Co4Ga3Ge (cobalt gallium germanide) in P4/mmm, No. 123, -0.5% [110] uniaxial strain; r2SCAN; lowest zone-center optical phonon frequency (negative if imaginary): 69.69 1/cm
Cs2SeI4 in I4/mmm, No. 139; HISS; lowest zone-center optical phonon frequency (negative if imaginary): 18.36 1/cm
BaPtCd3 intermetallic in I4mm, No. 107, at the lattice parameters of BaPtIn3; HSE06; lowest zone-center optical phonon frequency (negative if imaginary): 37.31 1/cm
CeIr intermetallic in P63/mmc, No. 194; HSE06; lowest zone-center optical phonon frequency (negative if imaginary): 98.97 1/cm
HSbS2 in C2/m, No. 12, under biaxial strain of +2.4% in the (010) plane, other dimensions fixed; HSE06+D3(BJ); lowest zone-center optical phonon frequency (negative if imaginary): -51.50 1/cm
TaV2Mo5 intermetallic in I4/mmm, No. 139, at the lattice parameters of TaNb2Mo5; HSE06; lowest zone-center optical phonon frequency (negative if imaginary): 123.5 1/cm
NaLiCdSiS2Se2 in P1; r2SCAN; lowest zone-center optical phonon frequency (negative if imaginary): 57.54 1/cm; mean electronic dielectric constant ε∞: 4.572; long-wavelength index of refraction (isotropic average): 2.138
B2 CoAl in Pm-3m, +3% biaxial strain in the (111) plane, other dimensions held; LDA; lowest zone-center optical phonon frequency (negative if imaginary): 299.8 1/cm
CsRbTe (cesium rubidium telluride) in F-43m, No. 216; LDA; lowest zone-center optical phonon frequency (negative if imaginary): 70.27 1/cm
PbSn2S3 (lead tin sulfide) in P-3m1, No. 164, at the lattice parameters of PbSn2Se3; r2SCAN; lowest zone-center optical phonon frequency (negative if imaginary): -112.8 1/cm
NaTlCdS2 in C2/m; r2SCAN; lowest zone-center optical phonon frequency (negative if imaginary): 31.60 1/cm; mean electronic dielectric constant ε∞: 5.650; long-wavelength index of refraction (isotropic average): 2.377
PtPdSi in F-43m; HSE06; lowest zone-center optical phonon frequency (negative if imaginary): 179.8 1/cm
hexagonal gallium(III) sulfide in P61, No. 169, under biaxial strain of +2% in the (11-20) plane, other dimensions fixed; PBEsol; lowest zone-center optical phonon frequency (negative if imaginary): 41.30 1/cm; mean electronic dielectric constant ε∞: 6.130; long-wavelength index of refraction (isotropic average): 2.476 [experimental value: unstrained Ga2S3 (γ, F-43m): electronic permittivity 5.8 (298 K, infrared reflectivity)]
Zr2VCN in C2, No. 5; PBEsol; lowest zone-center optical phonon frequency (negative if imaginary): 125.0 1/cm; total EPC strength λ: 0.327; conduction-electron mean free path at 300 K: 4.483 nm
ordered Hg0.25Zn0.75S in Cm, No. 8, at 1.5 gigapascals; r2SCAN; lowest zone-center optical phonon frequency (negative if imaginary): 28.23 1/cm
Cs2SnCl2I2 in I4/mmm, No. 139, under biaxial strain of +1.6% in the (100) plane, other dimensions fixed; LDA; lowest zone-center optical phonon frequency (negative if imaginary): 25.88 1/cm